[r2SCAN] pure AuPb2: volume change on forming from the elements = -1.48 %, heat of formation = -23.61 kJ/mol, energy above competing phases = -5.52 kJ/mol, Young's modulus = 33.100 GPa, bulk modulus = 63.1 GPa, shear modulus = 11.7 GPa
[r2SCAN] VFeRuAl (space group F-43m): vibrational entropy (50 K) = 2.4 J/(mol K), vibrational entropy (100 K) = 16.4 J/(mol K), vibrational entropy (200 K) = 56.0 J/(mol K), vibrational entropy (298 K) = 88.4 J/(mol K), vibrational entropy (600 K) = 152.8 J/(mol K), vibrational entropy (1000 K) = 202.8 J/(mol K)
[PBEsol+DMFT] Nb4Al3 (space group I4/mmm): electronic heat capacity coefficient γ = 16.968 mJ/(mol K²)
[r2SCAN] Rb3PdH5 (space group P4/mbm): vibrational entropy (50 K) = 57.6 J/(mol K), vibrational entropy (100 K) = 117.9 J/(mol K), vibrational entropy (200 K) = 194.4 J/(mol K), vibrational entropy (298 K) = 248.4 J/(mol K), vibrational entropy (600 K) = 365.4 J/(mol K), vibrational entropy (1000 K) = 465.3 J/(mol K)
[r2SCAN] Cu2HgGeTe2S2 (space group Fmm2): isochoric heat capacity (50 K) = 80.0 J/(mol K), isochoric heat capacity (100 K) = 137.6 J/(mol K), isochoric heat capacity (200 K) = 177.6 J/(mol K), isochoric heat capacity (298 K) = 188.8 J/(mol K), isochoric heat capacity (600 K) = 196.8 J/(mol K), isochoric heat capacity (1000 K) = 198.4 J/(mol K)
[r2SCAN] FePt5 (space group Amm2): energy above hull = 91 meV/atom, cohesive energy = 5.65 eV/atom, states at Fermi level = 0.84 per eV per atom, unenhanced Sommerfeld coefficient = 11.82 mJ/(mol K²), density = 19.05 g/cm³, formation energy with spin-orbit coupling = -0.122 eV/atom
[r2SCAN] Sr2CaTaO6 (space group P2_1/c): energy above hull = 89 meV/atom, cohesive energy = 6.12 eV/atom, states at Fermi level = 0.42 per eV per atom, unenhanced Sommerfeld coefficient = 9.9 mJ/(mol K²), density = 5.70 g/cm³, formation energy with spin-orbit coupling = -3.050 eV/atom
[PBEsol+DMFT] γ'-MoC (space group P63/mmc), at 4 GPa: electronic heat capacity coefficient γ = 1.504 mJ/(mol K²) [experimental value: MoC (phase not stated) at ambient pressure: Sommerfeld coefficient = 4.4 mJ/(mol K²) (nearly stoichiometric, composition closest to 1:1)]
[PBEsol+DMFT] ScTiPd (space group P-62m): electronic heat capacity coefficient γ = 6.357 mJ/(mol K²)
[PBEsol+DMFT] V2IrTe6 (space group C2/m): electronic heat capacity coefficient γ = 82.440 mJ/(mol K²)
[PBEsol+DMFT] Ta3Ru(110) surface (space group Fm-3m), slab thickness = 4.5 Å: electronic heat capacity coefficient γ = 8.108 mJ/(mol K²)
[PBEsol+DMFT] Pd3In (space group Pmm2), in the unit cell of Pd3Ag: electronic heat capacity coefficient γ = 3.664 mJ/(mol K²)
[PET-OMAD-S (machine-learned potential)] AgCuAl2 (space group Pmmm): lowest optical phonon at the zone centre (negative if imaginary) = 68.76 cm⁻¹, mean linear thermal expansion coefficient at 300 K = 27.23 10⁻⁶/K, mean Grüneisen parameter at 300 K = 3.324, heat capacity at constant pressure at 300 K = 99.88 J/(mol K), entropy at 298.15 K = 126.52 J/(mol K)
[PBEsol+DMFT] HfTiGaSi2 (space group Cm): electronic heat capacity coefficient γ = 6.085 mJ/(mol K²)
[PBEsol+DMFT] ordered WVS0.5Te3.5 (space group P3m1): electronic heat capacity coefficient γ = 19.944 mJ/(mol K²)
[r²SCAN+U] NiMn3(PO4)4 (space group Pm): energy above hull = 40 meV/atom, states at Fermi level = 0.13 per eV per atom, unenhanced Sommerfeld coefficient = 7.4 mJ/(mol K²), density = 3.78 g/cm³
[r²SCAN+rVV10] ordered SrSe0.25S0.75 (space group P4/mmm): vibrational entropy (50 K) = 7.0 J/(mol K), vibrational entropy (100 K) = 24.2 J/(mol K), vibrational entropy (200 K) = 52.0 J/(mol K), vibrational entropy (298 K) = 70.4 J/(mol K), vibrational entropy (600 K) = 104.4 J/(mol K), vibrational entropy (1000 K) = 129.8 J/(mol K)
[r2SCAN] Cs3RbCd2F9 (space group P-3m1): energy above hull = 20 meV/atom, cohesive energy = 3.45 eV/atom, states at Fermi level = 0.28 per eV per atom, unenhanced Sommerfeld coefficient = 9.8 mJ/(mol K²), density = 4.88 g/cm³
[r2SCAN] Ca5Pt2Ge (space group I4/mcm): energy above hull = 10 meV/atom, cohesive energy = 4.04 eV/atom, states at Fermi level = 0.55 per eV per atom, unenhanced Sommerfeld coefficient = 10.32 mJ/(mol K²), density = 5.27 g/cm³, formation energy with spin-orbit coupling = -0.806 eV/atom
[r²SCAN+rVV10] CsRbAuSb (space group P2_1/m): isochoric heat capacity (50 K) = 70.8 J/(mol K), isochoric heat capacity (100 K) = 89.6 J/(mol K), isochoric heat capacity (200 K) = 96.8 J/(mol K), isochoric heat capacity (298 K) = 98.4 J/(mol K), isochoric heat capacity (600 K) = 99.6 J/(mol K), isochoric heat capacity (1000 K) = 99.6 J/(mol K)
[PBEsol+DMFT] NbVS2Se2 (space group P-3m1): electronic heat capacity coefficient γ = 16.896 mJ/(mol K²)
[r2SCAN] Ti2VGa (space group P4/mmm): energy above hull = 25 meV/atom, cohesive energy = 4.54 eV/atom, states at Fermi level = 1.08 per eV per atom, unenhanced Sommerfeld coefficient = 10.12 mJ/(mol K²), density = 5.75 g/cm³
[r²SCAN+rVV10] MgTi3Se6 (space group P21/m): energy above hull = 82 meV/atom, cohesive energy = 4.58 eV/atom, states at Fermi level = 0.23 per eV per atom, unenhanced Sommerfeld coefficient = 5.5 mJ/(mol K²), density = 5.01 g/cm³
[r2SCAN] LaNi2Zn4 (space group P4_2/mnm): energy above hull = 8 meV/atom, cohesive energy = 3.08 eV/atom, states at Fermi level = 0.45 per eV per atom, unenhanced Sommerfeld coefficient = 7.42 mJ/(mol K²), density = 7.82 g/cm³